Simulation summary

1. Al$_{2}$Ga$_{3}$Y$_{3}$O$_{12}$ (Ia$\bar{3}$d, cubic): r2SCAN meta-GGA G 101 GPa, E 256 GPa
2. Pd$_{6}$CrTe$_{2}$ (I4mm, tetragonal): r2SCAN meta-GGA G 32.7 GPa, E 89.1 GPa, Poisson's ratio σ 0.36, density 9.51 g/cm^3, bulk modulus (K) 108 GPa, universal anisotropic index 0.15
3. CsMgB$_{3}$F$_{12}$ (R$\bar{3}$, rhombohedral): r2SCAN meta-GGA G 6 GPa, E 15 GPa
4. AlPd$_{4}$Y$_{2}$Si$_{3}$ (P$\bar{4}$m2, tetragonal): r2SCAN meta-GGA G 50.5 GPa, E 135 GPa, Poisson's ratio σ 0.34, density 6.85 g/cm^3, bulk modulus (K) 137 GPa, universal anisotropic index 0.29
5. W16Mo15Ru (Immm): r2SCAN meta-GGA G 141 GPa, E 365 GPa
6. ZnIr$_{2}$Y$_{5}$ (I4/mcm, tetragonal): r2SCAN meta-GGA G 23.5 GPa, E 63.0 GPa, Poisson's ratio σ 0.34, density 7.52 g/cm^3, bulk modulus (K) 64.2 GPa, universal anisotropic index 0.42
7. Ru$_{3}$FeV$_{4}$ (Pmmm, orthorhombic): r2SCAN meta-GGA G 87.6 GPa, E 233 GPa, Poisson's ratio σ 0.33, density 8.88 g/cm^3, bulk modulus (K) 226 GPa, universal anisotropic index 0.25
8. AlGa$_{2}$Ti$_{9}$ (P4/mmm, tetragonal): r2SCAN meta-GGA G 67.0 GPa, E 168 GPa, Poisson's ratio σ 0.25, density 5.07 g/cm^3, bulk modulus (K) 111 GPa, universal anisotropic index 1.0
9. Ga$_{2}$Pd$_{2}$ZrMg (P$\bar{3}$m1, trigonal): r2SCAN meta-GGA G 41.3 GPa, E 110 GPa, Poisson's ratio σ 0.33, density 7.68 g/cm^3, bulk modulus (K) 104 GPa, universal anisotropic index 0.78
10. BiCdRh (F$\bar{4}$3m, cubic): r2SCAN+rVV10 G 25 GPa, E 68 GPa
11. Al$_{2}$IrRhNi$_{2}$Ti$_{2}$ (P$\bar{4}$m2, tetragonal): r2SCAN meta-GGA G 80.1 GPa, E 212 GPa, Poisson's ratio σ 0.32, density 8.66 g/cm^3, bulk modulus (K) 200 GPa, universal anisotropic index 1.5
12. Ni$_{6}$Zr$_{2}$Ge (P$\bar{3}$m1, trigonal): r2SCAN meta-GGA G 38.9 GPa, E 109 GPa, Poisson's ratio σ 0.40, density 8.45 g/cm^3, bulk modulus (K) 186 GPa, universal anisotropic index 8.5
13. AlSeF$_{7}$ (P3, trigonal): r2SCAN meta-GGA G 17 GPa, E 34 GPa
14. Tc7Ni9 (I4/mmm): r2SCAN meta-GGA G 107 GPa, E 282 GPa
15. BaYCu2O5 (barium yttrium copper oxide) (P4/mmm, #123): r2SCAN meta-GGA G 72.5 GPa, E 187 GPa, Poisson's ratio σ 0.29, density 6.46 g/cm^3, bulk modulus (K) 142 GPa, universal anisotropic index 0.95
16. Tc$_{2}$Nb$_{3}$ (P4/mmm, tetragonal): r2SCAN meta-GGA G 103 GPa, E 270 GPa